DFT results

Compound & Symmetry & Case & Theory & Result \\
\hline
orthorhombic In2 La3 Pd3 Sn1 & Amm2 & - & DFT (r2SCAN) & plasma frequency 3.07 eV; r.m.s. Fermi speed 3.67 ×10⁵ m/s; ρλ 21.1 ×10⁻¹⁶ Ω m²; minimum plasma frequency 2.62 eV; maximum plasma energy ħω_p 3.73 eV; resistivity–mean free path product along the best axis 14.4 ×10⁻¹⁶ Ω m² \\
Nb2Si & Pnma & - & DFT (r2SCAN) & ΔE_f -0.65 eV atom⁻¹ \\
orthorhombic At1 Cl1 Sn1 & Pnma & - & r2SCAN+rVV10 & ΔE_f -0.80 eV atom⁻¹ \\
tetragonal ordered Mg0.25Cd0.5Zn0.25Te & I-4 & N-on-Te substitution & r2SCAN+rVV10 with HSE06 band edges & (-1/0) acceptor level above the valence band 0.10 eV; (-1/0) acceptor level below the conduction band 2.04 eV \\